Computed values

Task: estimate the a learned potential, on a structure that it relaxed and DFT didn't result for Er11Co4Al9 (No. 65) (partner: Cu(001), face: (0 1 0)).
Answer: adhesion work with the copper (001) surface predicted by a machine-learned interatomic potential on its own optimized geometry, without DFT optimization 0.99 J m-2